| Compound | Space group | Case | Theory | Remark | Result |
|---|---|---|---|---|---|
| Ba4SbCl5 | Immm | on the lattice of Ba4AsCl5 | DD-PBE0 | - | calculated smallest direct gap 2.554 eV |
| OsSi4As4 | P1, #1 | lattice parameters set to OsSi4P4 values | DFT (PBEsol) | - | frequency of the lowest Γ-point optical mode (negative values denote imaginary frequencies) 124.9 1/cm; orientationally averaged electronic relative permittivity εr,∞ 16.17; n∞ (orientational average) 4.021 |
| AuNi2Sr2 | Immm, #71 | - | r2SCAN meta-GGA | - | formation energy -0.22 eV/atom |
| AuPtSr4 | P4/mmm, #123 | - | r2SCAN meta-GGA | - | average imaginary part of the interband relative permittivity (800–2500 nm) 22 |
| SnMnCa | P4/nmm, #129 | - | r2SCAN meta-GGA | - | Mn-projected spin moment magnitude from a calculation with spin-orbit coupling 4.13 μ_B |
| Ga4Cu3MgCa2 | P-4m2, #115 | - | r2SCAN meta-GGA | - | plasma frequency ωp 6.23 eV; rms electron group velocity at EF 7.96 ×10⁵ m/s; resistivity–mean free path product (ρλ) 10.3 ×10⁻¹⁶ Ω m²; smallest intraband plasma frequency 5.32 eV; maximum plasma energy ħω_p 6.63 eV; product of resistivity and electron mean free path along the most favourable axis 8.88 ×10⁻¹⁶ Ω m² |
| KNa2InCl6 | R-3 | - | DFT (PBEsol) | - | frequency of the lowest Γ-point optical mode (negative values denote imaginary frequencies) 63.59 1/cm; orientationally averaged electronic relative permittivity εr,∞ 2.670; n∞ (orientational average) 1.634; optical anisotropy Δn (ne − no) 0.041 |
| hexagonal MgTe(11-20)/monoclinic AlNbO4(20-1) | - | - | r2SCAN+rVV10 | - | W_sep 0.35 J m-2; minimum distance across the interface d_min 2.00 Å; interface dipole 0.67 eV |
| Ba2Ge3 | Imm2 | - | r2SCAN meta-GGA | - | 5d-projected local density of states at the Fermi level per eV per barium atom 0.42; 4s-projected local density of states at the Fermi level per eV per germanium atom 0.016; 4p-projected local density of states at the Fermi level per eV per germanium atom 0.42 |
| FeY2Li2S5 | P3m1, #156 | - | r2SCAN meta-GGA | the magnetic order is undecided | maximum local magnetic moment 3.26 μ_B; spontaneous magnetization 0.00 T |
| CsYSe2O8 | P-3m1, #164 | point defect F(O), Wyckoff 2d, x = 1/3, y = 2/3, z = 0.09 | r2SCAN with HSE06 band edges | The perfect crystal gains by a distortion that a defect or a carrier set off in another calculation, so it is probably unstable at 0 K, and these numbers are for the undistorted form | (0/−) acceptor level above the valence band 3.48 eV; (0/−) acceptor level below the conduction band 2.68 eV |
| Ge2SeS | R3m | - | HSE06+SOC | - | Seebeck coefficient α at 600 K without doping -107 μV K⁻¹; Seebeck coefficient α at 900 K without doping -83 μV K⁻¹ |
| ZnIr2S4 | Fd-3m | - | r2SCAN meta-GGA | - | phonon free energy Fph(50 K) 47 meV atom⁻¹; phonon free energy Fph(100 K) 44 meV atom⁻¹; phonon free energy Fph(200 K) 32 meV atom⁻¹; phonon free energy Fph(298 K) 11 meV atom⁻¹; phonon free energy Fph(600 K) -95 meV atom⁻¹; phonon free energy Fph(1000 K) -294 meV atom⁻¹ |
| LaSbSe | Imm2, #44 | - | HSE06 hybrid DFT | - | calculated Eg 0.00 eV |
| HfI4 | C2/c, #15 | - | r2SCAN+SOC | - | spin-orbit-induced spin splitting in the valence band 0.00 meV; α (VB spin splitting) 0.00 eV Å; SOC-induced conduction-band spin splitting 0.00 meV; spin-splitting coefficient α for conduction electrons 0.00 eV Å |
| L12 Pd3Ti | Pm-3m, #221 | biaxial ε∥ = +2%, (001) plane | WC | - | frequency of the lowest Γ-point optical mode (negative values denote imaginary frequencies) 126.4 1/cm |
| Ga2NAs | P3m1 | +1.5% biaxial strain in the (11-20) plane, other dimensions held | SevenNet-0 (machine-learned potential) | - | frequency of the lowest Γ-point optical mode (negative values denote imaginary frequencies) 45.26 1/cm |
| EuGaF6 | Fm-3m | - | r2SCAN shifted to the HSE06 gap | - | photon energy hν at the 10 per micron onset of direct absorption 7.82 eV; absorption coefficient at 589 nm from direct transitions 0.00 per μm; maximum theoretical PV efficiency for a 0.5-micrometer-thick absorber (direct absorption only) 0.0 % |
| ordered Zr3In0.75Al0.25 | P4/mmm, #123 | - | r2SCAN meta-GGA | - | Fermi-level density of states 0.70 per eV per atom |
| NiRuP4 | P2/m | - | r2SCAN meta-GGA | - | product of resistivity and electron mean free path along the least favourable axis 36.5 ×10⁻¹⁶ Ω m²; current spin polarization 21 % |
| ordered Ba0.5Sr0.5PdGa | P-3m1, #164 | - | r2SCAN meta-GGA | - | bare conduction-electron plasma energy Ep 4.46 eV; minimum Drude plasma frequency over polarization directions 2.80 eV; lowest-energy plasmon 6.23 eV; Q_LSP (−ε′/ε″) at 633 nm 1.2; total solar absorptance of an opaque surface 35 % |
| HgO2 | C2/m, #12 | - | r2SCAN+rVV10 | - | phonon free energy Fph(50 K) 53 meV atom⁻¹; phonon free energy Fph(100 K) 49 meV atom⁻¹; phonon free energy Fph(200 K) 30 meV atom⁻¹; phonon free energy Fph(298 K) 3 meV atom⁻¹; phonon free energy Fph(600 K) -119 meV atom⁻¹; phonon free energy Fph(1000 K) -336 meV atom⁻¹ |
| Al6Ga2N7P | P3m1, #156 | point defect Al(Ga)⁰ (next to 4 N), 48-atom host supercell, chemical potentials taken from the elemental phases | DFT (PBEsol) | - | E_form -1.72 eV |
| Cu4TlSe3 | P4/mmm, #123 | - | Eliashberg theory (on r2SCAN's linear response, with PBEsol's spin-orbit correction) | - | Sommerfeld coefficient γ (r2SCAN, SOC-corrected where applicable) 8.98 mJ/(mol K²); r2SCAN superconducting critical temperature from the anisotropic Eliashberg equations with any spin–orbit coupling (SOC) correction applied 0.0 K; dimensionless e-ph coupling constant 0.29; Tc (isotropic Migdal–Eliashberg) 0.0 K; electron–phonon coupling constant times mean square phonon energy (r2SCAN, including any spin–orbit correction) 38 meV²; Allen-Dynes logarithmic average frequency ωln (r2SCAN, any SOC correction included) 7.9 meV |